Within r2SCAN+rVV10, C$_{30}$H$_{44}$S$_{4}$ [P$\bar{1}$, #2] is found to have an electron DOS effective mass of 9.8 m₀, a conduction band effective density of states N$_{c}$ at 300 K of 7.7e+20 per cm³, a spacing of the two lowest CBs of 0.74 eV, a hole effective mass m$_{h}$* of 5.1 m₀, a density of states effective mass of holes of 7.3 m₀ and an effective density of states in the valence band at 300 K of 5e+20 per cm³.
Within r2SCAN+rVV10, C24H20Cl2CuN4O4 [P-1] is found to have an electron DOS effective mass of 6.6 m₀, a conduction band effective density of states N$_{c}$ at 300 K of 4.3e+20 per cm³, a splitting between the lowest CB and the next like-spin CB of 0.29 eV, an opposite-spin CB edge relative to the overall CB minimum of 0.36 eV, a hole effective mass m$_{h}$* of 38 m₀ and a density of states effective mass of holes of 9.0 m₀.
Within r2SCAN, KClO$_{2}$ [Cmcm, #63] is found to have an electron DOS effective mass of 1.5 m₀, a conduction band effective density of states N$_{c}$ at 300 K of 4.5e+19 per cm³, a spacing of the two lowest CBs of 0.04 eV, a hole effective mass m$_{h}$* of 1.9 m₀, a density of states effective mass of holes of 1.9 m₀ and an effective density of states in the valence band at 300 K of 6.4e+19 per cm³.
KOH [Cmc2$_{1}$, #36] was studied in r2SCAN, where its electron DOS effective mass equals 0.46 m₀, its conduction band effective density of states N$_{c}$ at 300 K equals 7.9e+18 per cm³, its spacing of the two lowest CBs equals 1.99 eV, its hole effective mass m$_{h}$* equals 2.8 m₀, its density of states effective mass of holes equals 5.0 m₀ and its effective density of states in the valence band at 300 K equals 2.8e+20 per cm³.